Calculations on Mo3S4 (No. 148) with r2SCAN yield a Mo 4d PDOS at EF (states/eV/Mo atom) of 0.94 and a S 3p PDOS at EF (states/eV/S atom) of 0.26. With r²SCAN+SOC, we obtain for Hf2Fe3Ge (No. 194) a μ_orb of Fe (spins ∥ c) of 0.053 Bohr magnetons and a Fe orbital moment for magnetization along the a axis of 0.069 Bohr magnetons. Calculations on ScTaO4 (C2/c) (-3.6% biaxial strain in the (001) plane, other dimensions held) with r2SCAN yield a strain energy per atom of 39.34 meV atom⁻¹ and a mean in-plane stress (negative in compression) of -17.57 GPa. Calculations on CaMnRuSi2 (I-4m2) (spins 120° spiral) with PBEsol yield an average nearest-neighbor distance ⟨dNN⟩ of 2.512 Å. With PET-OMAD-S+D3(BJ) (machine-learned potential), we obtain for ScBrI2 (No. 12) a volume per atom of 31.6 Å^3/atom. With HSE06+SOC, we obtain for electrons in the conduction band of Sr2SnF8 (No. 12) a thermopower S with 1e+18 carriers/cm³ at room temperature of -452 uV/K, a thermopower S with 1e+19 carriers/cm³ at room temperature of -258 uV/K, a thermopower S with 1e+20 carriers/cm³ at room temperature of -96 uV/K and a thermopower S with 1e+21 carriers/cm³ at room temperature of -23 uV/K. Calculations on F replacing Se (F_Se) in Er2MgSe4 (No. 227) (growth conditions most conducive to defect formation) with r²SCAN+rVV10 with HSE06 band edges yield a formation energy (charge +1, Fermi level at VBM) of -0.71 eV and a formation energy (charge 0, Fermi level at VBM) of 1.44 eV. Calculations on K2CuCl3 (potassium trichlorocuprate(I)) (No. 62) with r²SCAN+rVV10 yield a shortest Cu–Cl bond length of 2.32 Å and a shortest K–Cl bond length of 3.09 Å. With r²SCAN and HSE06, we obtain for Cs2TcF6 (No. 164) a static dielectric constant κ of 6.1. Calculations on the YMg (100)/Ir (100) interface, fit 3 with r²SCAN+rVV10 yield a work of separation (WoS) of 5.06 J m⁻², a smallest cross-interface atomic separation of 2.87 Å and a contact potential difference Φ(YMg) − Φ(Ir) of -2.68 eV. Calculations on ordered CdTe0.875Se0.125 (No. 216) with r2SCAN (remark: signs depend on the cell's orientation) yield a second-order non-linear optical coefficient d14 of -65.4 pm/V. Calculations on a (110)-oriented CoNi2Ga3 surface (No. 123) (8.0 Å slab) with HSE06 yield a calculated energy band gap of 0.00 eV.